Crystal, Space group, System, Method, Remark, Result
defect chalcopyrite Ga2ZnS4, -, "Ga-site Mg (MgGa), 2b site (0, 0, 0.5), under growth conditions most favorable to the defect", r²SCAN with HSE06 band edges, further charges may be stable, formation energy at the VBM for charge state +1 1.72 eV; formation energy at the VBM for charge state 0 1.51 eV; formation energy at the VBM for charge state -1 2.21 eV
PtSr4, "Pm-3m, no. 221", -, r2SCAN, -, Bader partial charge averaged over Sr sites 0.63 e; Bader partial charge averaged over Pt sites -2.52 e
ordered Sn0.75Ge0.25S, "Pm, no. 6", -, r²SCAN+rVV10 and r²SCAN, signs depend on the cell's orientation, piezoelectric charge coefficient d11 11.1 pC/N; piezoelectric charge coefficient d12 -2.3 pC/N; piezoelectric charge coefficient d13 -4.0 pC/N; piezoelectric charge coefficient d15 -2.7 pC/N; piezoelectric charge coefficient d24 -0.5 pC/N; piezoelectric charge coefficient d26 8.3 pC/N
Ni3Sn-type SnMn3, -, -, PBEsol+SOC, -, net spin moment 2.4 Bohr magnetons per atom
Al3PdSc2, "P63/mmc, no. 194", -, r2SCAN, -, Im ε_inter at ħω = 3 eV 9.8; Im ε_inter at ħω = 5 eV 12
Sn3CuNd, "I4mm, no. 107", -, WC, not the ground state, net spin moment 0.7 Bohr magnetons per atom
CsYP2O7, P21/c, -, r2SCAN, -, "frequency of the strongest IR mode 1127 1/cm; intensity of the strongest IR band 1375 km/mol; summed IR intensity ΣI_IR 8198 km/mol; ω_LO,max 1228 1/cm"
C10H14Cd2Cl4CuN4O8, "P-1, no. 2", -, r²SCAN+rVV10, -, energy above the convex hull 169 meV per atom; cohesive energy 4.46 eV per atom; mass density 2.43 g/cm3
V2ScLuO8, "I-4m2, no. 119", -, PBEsol, -, average high-frequency dielectric constant 4.800; n_∞ (orientational average) 2.191; birefringence (n_e − n_o) 0.210
Al5Cu2Ni2Rh, "P4mm, no. 99", "biaxial ε_∥ = -0.5%, (001) plane", HSE06, -, calculated band gap 0.0 eV
Sr2Ge, "Fm-3m, no. 225", "uniaxially strained by -1.5% along [111], zero transverse strain", HSE06, -, calculated E_g (direct) 0.727 eV
In2WN2, R-3m, -, r2SCAN, -, calculated band gap 0.0 eV
Ga5Cu2La5, "C2/m, no. 12", -, r2SCAN, -, ΔE_f -0.5 eV per atom
ordered Hg0.8Cd0.2Se, "P3m1, no. 156", -, r²SCAN+rVV10, -, D(E_F) with spin-orbit interaction 0.00 per eV per atom
Nb4Pb3O13, "R3m, no. 160", -, r2SCAN, -, energy above the convex hull 9 meV per atom; cohesive energy 6.03 eV per atom; mass density 6.66 g/cm3; DFT+SOC formation energy -2.435 eV per atom
Pt5CdSi, P4/mmm, (001) surface, r2SCAN, -, E_surf 1.6 J/m2
amorphous Ga0.48In0.28Sn0.24O1.62, -, -, r²SCAN+rVV10, a learned potential made the glass, harmonic phonon specific heat at 500 K 0.486 kJ/(kg K); harmonic phonon specific heat at 600 K 0.503 kJ/(kg K)
CrMoB2, "I-4m2, no. 119", -, r2SCAN, -, stiffness coefficient c11 512 GPa; stiffness coefficient c12 130 GPa; stiffness coefficient c13 155 GPa; stiffness coefficient c33 570 GPa; stiffness coefficient c44 228 GPa; stiffness coefficient c66 261 GPa
Fe2Ge3O8, "C2/m, no. 12", -, r²SCAN+U, -, Néel temperature 12 K; mean-field estimate of the ordering temperature 19 K; Weiss temperature 0.92 K; width of the magnon spectrum 4.6 meV; spin-wave velocity along the fastest direction 0.82 km/s; minimum magnon velocity v_min 0.42 km/s
Zn2MgBa, "R-3m, no. 166", -, PET-OMat-S (machine-learned potential), -, G_VRH 9.87 GPa; Young's modulus (Voigt–Reuss–Hill average) 26.50 GPa; C11 55.45 GPa; C12 23.94 GPa; C13 17.76 GPa; C33 33.49 GPa
BiCdTlCl6, "P312, no. 149", -, r2SCAN, -, low-frequency dielectric constant 11
P63/mmc TaS2(0001) on R-3m Bi2Te2S(0001), -, -, r²SCAN+rVV10, -, minimum distance across the interface d_min 3.46 Å; dipole potential step across the interface 0.63 eV
GaNiPtRh, "F-43m, no. 216", -, HSE06, -, calculated band gap 0.0 eV
Hg3MgS2Se2, "R3m, no. 160", "biaxial ε_∥ = -1%, (0001) plane", LDA, -, total energy per atom referenced to zero strain 1.616 meV per atom; average in-plane stress (tensile positive) -0.970 GPa